DFT results

crystal & space group & functional & result \\
\hline
triclinic CoMnBO5 & P-1 & r2SCAN+U & volume of the conventional unit cell (Z = 4) 269.1 Å³ \\
ScY2N3 & Immm & TM & cell volume V 162.8 Å³; number of atoms in the cell 12; volume per atom 13.57 Å³ \\
tetragonal ordered Sr0.5Ca0.5O & P4/mmm & DFT-PBEsol & unit-cell volume (4 atoms) 61.55 Å³ \\
trigonal In3AlN2As2 & P3m1 & DFT-HSE06 & conventional cell volume 158.9 Å³; number of formula units Z 1; volume per atom 19.86 Å³ \\
cubic Si5Ge3 & P-43m & DFT (LDA) & cell volume V 162.6 Å³; number of formula units Z 1; volume per atom 20.32 Å³ \\
cubic Ca2CuSb & Fm-3m & r2SCAN+rVV10 & unit cell volume 399.5 Å³; number of atoms in the cell 16 \\
rhombohedral InGaSe2Te & R3m & r2SCAN+D3(BJ) & unit cell volume (hexagonal axes, Z = 3) 379.8 Å³; volume per atom 25.32 Å³ \\
rhombohedral Cr2Co4Ga7 & R-3m & DFT-r2SCAN & unit cell volume (hexagonal axes, Z = 3) 511.3 Å³ \\
triclinic Y16ZnRu15O48 & P-1 & DFT-r2SCAN & cell volume (Z = 1) 915.2 Å³ \\
cubic PbGeTe2 & Fd-3m & r2SCAN+rVV10 & volume of the conventional unit cell (64 atoms) 1924 Å³ \\
CsTi2As2H & P4/mmm & DFT-PBEsol & unit-cell volume 126.6 Å³; number of formula units Z 1 \\
K4Tl3Pd6Se12I & R3 & DFT-HSE06 & volume of the conventional unit cell (hexagonal axes, Z = 3) 2200 Å³ \\
LiCa5Hg5Sn & Imm2 & MACE-MPA-0 (machine-learned potential) & cell volume (24 atoms) 637.1 Å³ \\
cubic ScTi3N4 & Pm-3m & DFT (LDA) & cell volume (Z = 1) 75.76 Å³; volume per atom 9.470 Å³ \\
hexagonal MgSrCu2 & P63/mmc & SG4 & conventional cell volume (8 atoms) 180.2 Å³; volume per atom 22.52 Å³ \\
orthorhombic ordered GaP0.25As0.75 & Pmm2 & GFN1-xTB (tight binding) & cell volume (8 atoms) 189.0 Å³; volume per atom 23.62 Å³ \\
orthorhombic LaPd2Rh2Hg & Imm2 & revTPSS & conventional cell volume 214.2 Å³; number of formula units Z 2; volume per atom 17.85 Å³ \\
chalcopyrite BeGeN2 & - & AM05 & cell volume V 149.4 Å³; number of formula units Z 4 \\
B2 MnHg & - & DFT (LDA) & unit cell volume 31.84 Å³; number of formula units Z 1 \\
triclinic Mg4In3Sn2 & P-1 & DFT-r2SCAN & conventional cell volume (Z = 1) 211.9 Å³; volume per atom 23.54 Å³ \\
monoclinic GaNbO4 & P2/c & PET-MAD-S 1.6 (machine-learned potential) & cell volume 127.1 Å³; number of atoms in the cell 12 \\
tetragonal InGe & P4/mmm & HISS & volume of the unit cell 44.34 Å³; number of atoms in the cell 2 \\
monoclinic BaAl4Se7 & Pc & r2SCAN+rVV10 & volume of the conventional unit cell (Z = 2) 628.1 Å³ \\
trigonal Pb2Zn2S3Se & P3m1 & DFT-r2SCAN & volume of the unit cell 216.0 Å³; number of formula units Z 1 \\
Rh2GeS5 & C2/c & r2SCAN+rVV10 & unit cell volume 1151 Å³; number of atoms in the cell 64 \\
CsNaPuCl6 & P-31c & r2SCAN+U & cell volume V (18 atoms) 666.7 Å³ \\
Y2ScP2 & P4/mbm & DFT-r2SCAN & cell volume V 211.9 Å³; number of formula units Z 2 \\
monoclinic C16H16N2O4S & P21 & r2SCAN+rVV10 & cell volume (Z = 2) 727.0 Å³ \\
tetragonal PbTiO2Se & P4mm & DFT-PBEsol & cell volume 87.00 Å³; number of formula units Z 1 \\
triclinic Sr5P3O12 & P-1 & DFT-PBE & volume of the unit cell 251.4 Å³; number of formula units Z 1 \\
monoclinic NO2Cl & P21 & optB86b-vdW & unit-cell volume (8 atoms) 144.8 Å³; volume per atom 18.10 Å³ \\
Pb2SnSTe2 & P3m1 & DFT-HSE06 & unit-cell volume 186.8 Å³; number of formula units Z 1 \\